Calculated properties

AuTl2Br5 (C2/m)
functional: r2SCAN+rVV10
principal EFG component Vzz at the Tl site: -6.79 ×10²¹ V/m²

C16H26N2S2 (P-1)
functional: r2SCAN+rVV10
principal EFG component Vzz at the N site: -12.3 ×10²¹ V/m²
asymmetry parameter η of the N EFG tensor: 0.04
absolute value of the nuclear quadrupole coupling constant of nitrogen: 6.10 MHz
highest nuclear quadrupole resonance frequency of nitrogen: 4.63 MHz
principal EFG component Vzz at the S site: 17.7 ×10²¹ V/m²
asymmetry parameter η of the S EFG tensor: 0.81

Nb6P2N (C2/m)
functional: DFT (r2SCAN)
principal EFG component Vzz at the P site: 1.45 ×10²¹ V/m²
asymmetry parameter η of the P EFG tensor: 0.11
principal EFG component Vzz at the N site: -0.35 ×10²¹ V/m²
asymmetry parameter η of the N EFG tensor: 0.20
absolute value of the nuclear quadrupole coupling constant of nitrogen: 0.172 MHz
highest nuclear quadrupole resonance frequency of nitrogen: 0.138 MHz

Tl4TeSe (P21/m)
functional: r2SCAN+rVV10
principal EFG component Vzz at the Te site: 9.91 ×10²¹ V/m²
asymmetry parameter η of the Te EFG tensor: 0.53
principal EFG component Vzz at the Se site: 5.75 ×10²¹ V/m²
asymmetry parameter η of the Se EFG tensor: 0.11

Na3Tl(TeO3)2 (P-3)
functional: DFT (r2SCAN)
principal EFG component Vzz at the Tl site: -11.9 ×10²¹ V/m²
asymmetry parameter η of the Tl EFG tensor: 0.00
principal EFG component Vzz at the Te site: -40.3 ×10²¹ V/m²
asymmetry parameter η of the Te EFG tensor: 0.00
principal EFG component Vzz at the O site: 10.4 ×10²¹ V/m²
asymmetry parameter η of the O EFG tensor: 0.03

RhCrGeO6 (P4_2nm)
functional: r2SCAN+U
principal EFG component Vzz at the Ge site: 3.00 ×10²¹ V/m²
asymmetry parameter η of the Ge EFG tensor: 0.13
absolute value of the nuclear quadrupole coupling constant of germanium: 14.2 MHz
highest nuclear quadrupole resonance frequency of germanium: 2.36 MHz

SrCsAsS4 (P2_1/m)
functional: r2SCAN+rVV10
principal EFG component Vzz at the Cs site: 5.94 ×10²¹ V/m²
asymmetry parameter η of the Cs EFG tensor: 0.77
absolute value of the nuclear quadrupole coupling constant of cesium: 0.492 MHz
highest nuclear quadrupole resonance frequency of cesium: 0.099 MHz
principal EFG component Vzz at the Sr site: -3.39 ×10²¹ V/m²
asymmetry parameter η of the Sr EFG tensor: 0.78

K5H4Br (R-3m)
functional: r2SCAN+rVV10
principal EFG component Vzz at the Br site: 6.19 ×10²¹ V/m²
asymmetry parameter η of the Br EFG tensor: 0.00
absolute value of the nuclear quadrupole coupling constant of bromine: 46.2 MHz
highest nuclear quadrupole resonance frequency of bromine: 23.1 MHz